Calculated properties

BaIrRhO6 (P-31m)
functional: DFT-LDA
remark: doubtful: it includes the strain energy of another functional's geometry
energy of formation: -1.64 eV/atom

kieserite-type FeSO4·H2O
functional: r2SCAN+rVV10
remark: in its own antiferromagnetic order
net moment: 0.00 μB/atom

NaNiSi2O6 (C2/c)
functional: HSE06 hybrid DFT
calculated least direct gap: 1.42 eV

Mg4ZnCdO6 (C2/m)
functional: r2SCAN meta-GGA
highest zone-centre vibration of the computed cell: 576.9 cm⁻¹
energy of mixing from Mg2CdO3 and Mg2ZnO3 in the Immm structure: 8.287 meV/atom

YLuZnIn (I4/mmm)
functional: rev-vdW-DF2
density of states within about 0.4 eV of the Fermi level: 0.645 states/eV per atom

Sr2Cu3AgSb4 (P-4m2)
functional: r2SCAN meta-GGA
nearest neighbours (Cu–Sb): 2.56 Å
nearest neighbours (Ag–Sb): 2.77 Å
nearest neighbours (Sr–Sb): 3.45 Å

RbY2CuS4 (Cmcm)
functional: r2SCAN meta-GGA
shear modulus: 34.6 GPa
Young's modulus: 86.7 GPa
Poisson ratio: 0.25
density: 4.04 g/cm³
hydrostatic bulk modulus: 58.1 GPa
universal anisotropy index: 0.26

Na3CeF7 (Cm)
functional: r2SCAN meta-GGA
calculated band gap: 3.28 eV

Sr3Al2HfO9 (P-3m1)
functional: r2SCAN meta-GGA
elastic constant (C11): 283 GPa
elastic constant (C12): 103 GPa
elastic constant (C13): 106 GPa
elastic constant (C33): 278 GPa
elastic constant (C44): 79.2 GPa
elastic constant (C14): -6.2 GPa

Ba3Sc4O9 (R-3), valence-band holes
functional: r2SCAN + spin-orbit coupling
Seebeck coefficient at 300 K (doping 1e+18 per cm³): 581 μV/K
Seebeck coefficient at 300 K (doping 1e+19 per cm³): 385 μV/K
Seebeck coefficient at 300 K (doping 1e+20 per cm³): 208 μV/K
Seebeck coefficient at 300 K (doping 1e+21 per cm³): 116 μV/K

MgAgAl4 (C2/m), +2.4% (001) biaxial strain
functional: PET-OMat-S (machine-learned potential)
energy relative to the unstrained cell: 4.203 meV/atom
mean in-plane stress, positive in tension: 1.478 GPa

La3Rh4Bi2Sb2 (P-3m1)
functional: r2SCAN meta-GGA
colour CIELAB (L*): 75
colour CIELAB (a*): -4
colour CIELAB (b*): 2
colour CIELAB (C*): 5